- Zn2Y2Se5 in P-4m2, no. 115: PET-MAD, harmonic, on a structure that the potential relaxed and DFT didn't ratio of the lowest phonon gap's upper edge to its lower (1 if there is no gap) by a learned potential 1, zero-point energy by a learned potential 27.3 meV per atom, vibrational entropy at 298 K by a learned potential 326.7 J/(mol K)
- Cu2NiGeP4 in P1, no. 1: PET-MAD, harmonic, on a structure that the potential relaxed and DFT didn't ratio of the lowest phonon gap's upper edge to its lower (1 if there is no gap) by a learned potential 1.06, zero-point energy by a learned potential 43.4 meV per atom, vibrational entropy at 298 K by a learned potential 217.6 J/(mol K)
- Ca2O2F2 in P6_3/mmc, no. 194: a learned potential, harmonic, on a structure that the potential relaxed and DFT didn't ratio of the lowest phonon gap's upper edge to its lower (1 if there is no gap) by a learned potential 1.89, zero-point energy by a learned potential 52.7 meV per atom, vibrational entropy at 298 K by a learned potential 139.2 J/(mol K)
- CsClO4 in Pnma, no. 62: a learned potential, harmonic, on a structure that the potential relaxed and DFT didn't ratio of the lowest phonon gap's upper edge to its lower (1 if there is no gap) by a learned potential 3.3, zero-point energy by a learned potential 81.7 meV per atom, vibrational entropy at 298 K by a learned potential 168.6 J/(mol K); vs experiment: standard entropy = 41.89 cal/(mol K) (298 K)